First-principles data

We ran r2SCAN on Mg2MnIn3S8 (C2/m, monoclinic) and found that its Pugh's ratio B/G is 2.72, its longitudinal sound velocity is 5.25 km/s, its transverse sound velocity is 2.61 km/s, its Debye sound velocity vD is 2.93 km/s, its TD is 312 K and its minimum lattice thermal conductivity is 0.75 W/m-K.
When Ca2PdCu3P4 (P-4m2, tetragonal) is calculated with r2SCAN (remark: metallic, and in good metals electrons carry most of the heat), the Pugh's ratio B/G is 2.71, the longitudinal sound velocity is 5.49 km/s, the transverse sound velocity is 2.73 km/s, the Debye sound velocity vD is 3.06 km/s, the TD is 361 K and the minimum lattice thermal conductivity is 0.96 W/m-K.
We ran r2SCAN on YAl4 (Imma, orthorhombic) (remark: metallic, and in good metals electrons carry most of the heat) and found that its Pugh's ratio B/G is 1.41, its longitudinal sound velocity is 6.76 km/s, its transverse sound velocity is 4.08 km/s, its Debye sound velocity vD is 4.51 km/s, its TD is 505 K and its minimum lattice thermal conductivity is 1.2 W/m-K.
When Hf3Au4 (I4/mmm, tetragonal) is calculated with r2SCAN (remark: metallic, and in good metals electrons carry most of the heat), the Pugh's ratio B/G is 2.43, the longitudinal sound velocity is 3.88 km/s, the transverse sound velocity is 2.00 km/s, the Debye sound velocity vD is 2.24 km/s, the TD is 250 K and the minimum lattice thermal conductivity is 0.62 W/m-K.
When tetragonal MoO2 is calculated with r2SCAN+U, the Pugh's ratio B/G is 2.46, the longitudinal sound velocity is 7.85 km/s, the transverse sound velocity is 4.03 km/s, the Debye sound velocity vD is 4.51 km/s, the TD is 594 K and the minimum lattice thermal conductivity is 1.7 W/m-K.
When YPtCuSi2 (I-4m2, tetragonal) is calculated with r2SCAN (remark: metallic, and in good metals electrons carry most of the heat), the Pugh's ratio B/G is 2.11, the longitudinal sound velocity is 5.38 km/s, the transverse sound velocity is 2.90 km/s, the Debye sound velocity vD is 3.24 km/s, the TD is 380 K and the minimum lattice thermal conductivity is 0.97 W/m-K.
When Ba2SrSb2 (P-3m1, trigonal) is calculated with r2SCAN+rVV10, the Pugh's ratio B/G is 2.35, the longitudinal sound velocity is 3.12 km/s, the transverse sound velocity is 1.63 km/s, the Debye sound velocity vD is 1.82 km/s, the TD is 156 K and the minimum lattice thermal conductivity is 0.29 W/m-K.
We ran r2SCAN+rVV10 on C6H17NO2P2 (P-1, triclinic) and found that its Pugh's ratio B/G is 2.05, its longitudinal sound velocity is 4.06 km/s, its transverse sound velocity is 2.21 km/s, its Debye sound velocity vD is 2.46 km/s, its TD is 363 K and its minimum lattice thermal conductivity is 1.2 W/m-K.
We ran r2SCAN on Mg2WB6 (P6/mmm, hexagonal) (remark: metallic, and in good metals electrons carry most of the heat) and found that its Pugh's ratio B/G is 1.09, its longitudinal sound velocity is 8.83 km/s, its transverse sound velocity is 5.67 km/s, its Debye sound velocity vD is 6.23 km/s, its TD is 893 K and its minimum lattice thermal conductivity is 2.6 W/m-K.
When Na3MnCr3S8 (R-3m, rhombohedral) is calculated with r2SCAN, the Pugh's ratio B/G is 1.55, the longitudinal sound velocity is 5.75 km/s, the transverse sound velocity is 3.39 km/s, the Debye sound velocity vD is 3.76 km/s, the TD is 421 K and the minimum lattice thermal conductivity is 0.99 W/m-K.
We ran r2SCAN+rVV10 on CaSb2F8 (C2/m, monoclinic) and found that its Pugh's ratio B/G is 2.43, its longitudinal sound velocity is 3.48 km/s, its transverse sound velocity is 1.80 km/s, its Debye sound velocity vD is 2.01 km/s, its TD is 240 K and its minimum lattice thermal conductivity is 0.63 W/m-K.
When YHf2Pd9 (P4/mmm, tetragonal) is calculated with r2SCAN (remark: metallic, and in good metals electrons carry most of the heat), the Pugh's ratio B/G is 2.05, the longitudinal sound velocity is 4.87 km/s, the transverse sound velocity is 2.65 km/s, the Debye sound velocity vD is 2.95 km/s, the TD is 347 K and the minimum lattice thermal conductivity is 0.88 W/m-K.
When CoNiSn2 (P2/m, monoclinic) is calculated with r2SCAN (remark: metallic, and in good metals electrons carry most of the heat), the Pugh's ratio B/G is 1.90, the longitudinal sound velocity is 4.78 km/s, the transverse sound velocity is 2.66 km/s, the Debye sound velocity vD is 2.96 km/s, the TD is 343 K and the minimum lattice thermal conductivity is 0.85 W/m-K.
We ran r2SCAN on Pb2TmSbO6 (C2/c, monoclinic) and found that its Pugh's ratio B/G is 1.94, its longitudinal sound velocity is 4.79 km/s, its transverse sound velocity is 2.65 km/s, its Debye sound velocity vD is 2.95 km/s, its TD is 363 K and its minimum lattice thermal conductivity is 0.96 W/m-K.
We ran r2SCAN on SrTi(PO4)2 (C2/c) and found that its Pugh's ratio B/G is 1.50, its longitudinal sound velocity is 6.38 km/s, its transverse sound velocity is 3.79 km/s, its Debye sound velocity vD is 4.19 km/s, its TD is 531 K and its minimum lattice thermal conductivity is 1.4 W/m-K.
We ran r2SCAN on Zr2NbC2 (C2/m, monoclinic) (remark: metallic, and in good metals electrons carry most of the heat) and found that its Pugh's ratio B/G is 1.78, its longitudinal sound velocity is 6.92 km/s, its transverse sound velocity is 3.93 km/s, its Debye sound velocity vD is 4.37 km/s, its TD is 529 K and its minimum lattice thermal conductivity is 1.4 W/m-K.